First-principles data

r2SCAN run on KAlP2O7 (space group #14) finished: electrons per atom (filled shells, O 2p) = 5.1, band centre from the valence band top (filled shells, O 2p) = -2.98 eV
r2SCAN run on LaAu6Al3 (space group P1) finished: electrons per atom (filled shells, Al 3p) = 2.4, band centre from the Fermi level (filled shells, Al 3p) = -3.90 eV
r2SCAN+U+rVV10 run on NH4Co(HCO2)Cl2 (space group #15) finished: electrons per atom (filled shells, N 2p) = 4.2, band centre from the valence band top (filled shells, N 2p) = -7.57 eV, electrons per atom (filled shells, H 1s) = 0.5, band centre from the valence band top (filled shells, H 1s) = -7.37 eV, electrons per atom (filled shells, Co 3d) = 7.2, band centre from the valence band top (filled shells, Co 3d) = -2.58 eV
r2SCAN+rVV10 run on Rb3Pb2Br2Cl5 (space group #139) finished: electrons per atom (filled shells, Rb 4p) = 6.0, band centre from the valence band top (filled shells, Rb 4p) = -10.74 eV, electrons per atom (filled shells, Pb 6s) = 1.9, band centre from the valence band top (filled shells, Pb 6s) = -6.64 eV, electrons per atom (filled shells, Pb 6p) = 1.4, electrons per atom (filled shells, Br 4p) = 5.6
r2SCAN run on Mn (space group #213) finished: electrons per atom (filled shells, Mn 3d) = 5.6, band centre from the Fermi level (filled shells, Mn 3d) = -3.13 eV
r2SCAN run on Ta2Co2InSb (space group I-42d) finished: electrons per atom (filled shells, In 5p) = 2.6, band centre from the valence band top (filled shells, In 5p) = -2.30 eV, electrons per atom (filled shells, Sb 5s) = 1.4, band centre from the valence band top (filled shells, Sb 5s) = -10.40 eV, electrons per atom (filled shells, Sb 5p) = 3.5, band centre from the valence band top (filled shells, Sb 5p) = -3.94 eV
r2SCAN run on Au4Zn3In (space group #51) finished: electrons per atom (filled shells, Au 5d) = 9.7, band centre from the Fermi level (filled shells, Au 5d) = -5.20 eV, electrons per atom (filled shells, Zn 3d) = 10, band centre from the Fermi level (filled shells, Zn 3d) = -8.00 eV, electrons per atom (filled shells, In 5s) = 1.4, band centre from the Fermi level (filled shells, In 5s) = -6.51 eV
r2SCAN+U run on ZnMn2(PO4)2 (space group #15) finished: electrons per atom (filled shells, Zn 3d) = 10, band centre from the valence band top (filled shells, Zn 3d) = -5.47 eV, electrons per atom (filled shells, Mn 3d) = 5.2, band centre from the valence band top (filled shells, Mn 3d) = -2.43 eV, electrons per atom (filled shells, P 3p) = 1.0, band centre from the valence band top (filled shells, P 3p) = -6.40 eV
r2SCAN+rVV10 run on La2Ir2Te (space group #194) finished: electrons per atom (filled shells, La 5d) = 2.0, band centre from the Fermi level (filled shells, La 5d) = -2.90 eV, electrons per atom (filled shells, La 4f) = 0.2, band centre from the Fermi level (filled shells, La 4f) = -1.98 eV, electrons per atom (filled shells, Ir 5d) = 8.0, band centre from the Fermi level (filled shells, Ir 5d) = -2.78 eV
r2SCAN+rVV10 run on BaPt2BiSb (space group #11) finished: electrons per atom (filled shells, Bi 6p) = 3.6, band centre from the Fermi level (filled shells, Bi 6p) = -3.40 eV, electrons per atom (filled shells, Sb 5s) = 1.7, band centre from the Fermi level (filled shells, Sb 5s) = -9.70 eV, electrons per atom (filled shells, Sb 5p) = 3.6, band centre from the Fermi level (filled shells, Sb 5p) = -3.70 eV
r2SCAN run on Ag5In (space group Cmmm) finished: electrons per atom (filled shells, Ag 4d) = 9.8, band centre from the Fermi level (filled shells, Ag 4d) = -4.95 eV, electrons per atom (filled shells, In 5s) = 1.4, band centre from the Fermi level (filled shells, In 5s) = -5.85 eV, electrons per atom (filled shells, In 5p) = 2.6, band centre from the Fermi level (filled shells, In 5p) = -3.37 eV
r2SCAN+U run on PbCuTe2O7 (space group #57) finished: electrons per atom (filled shells, Te 5s) = 1.0, band centre from the valence band top (filled shells, Te 5s) = -8.98 eV, electrons per atom (filled shells, Te 5p) = 1.6, band centre from the valence band top (filled shells, Te 5p) = -4.98 eV, electrons per atom (filled shells, O 2p) = 5.0, band centre from the valence band top (filled shells, O 2p) = -2.77 eV